We ran r2SCAN with HSE06 band edges on a Ti-for-Ta substitution in KNaNdTaO₅ (P4/nmm) and found that its emission FWHM at room temperature for electron capture in charge state 0 is 0.74 eV.